At the HSE06 level, BeAl2SiO6 [P42/nmc] (temperature: 300) shows a HSE06 κ_ph(300 K) along the crystallographic c axis from the Peierls–Boltzmann equation of 24.34 W/m-K.